Calculated properties

HSE06 predicts that Pb5SSe4 in C2/m (+1% biaxial strain in the (001) plane) has a theoretical band gap of 0.74 eV.
RPA predicts that rock-salt VO in Fm-3m, #225 (geometry optimized at the r²SCAN+U level) (remark: from bcc V and O₂ molecules) has an energy of formation of -1.99 eV/atom. Experiment gives it a formation enthalpy of -432 kJ/mol (298 K).
r²SCAN gives LaYZn2Ge2 in P63/mmc a permittivity at 633 nm (ε1) of 5.5 and a permittivity at 633 nm (ε2) of 25.
r2SCAN+rVV10 gives Ibam V6Si5(010) on Fm-3m SrO(100) a shortest distance across of 1.89 Å and an interface dipole of 3.26 eV.
r2SCAN+rVV10 predicts that Y2C electride (T/K = 300) has a median free path (heat carriers) of 58 nm, a median speed (heat carriers) of 3.1 km/s and a median lifetime (heat carriers) of 19 ps.
rev-vdW-DF2 gives P2Se5 in C2/m, #12 a bulk modulus of 29 GPa.
r²SCAN predicts that Y2IrAu in P4/mmm, #123 has a theoretical band gap of 0.00 eV.
r2SCAN+rVV10 predicts that SiO2(100) (P4_12_12) on top of HfZrO4(101) (P-1) [baddeleyite (-101)] has a work of separation of 3.23 J/m², a shortest distance across of 1.63 Å and an interface dipole of 5.30 eV.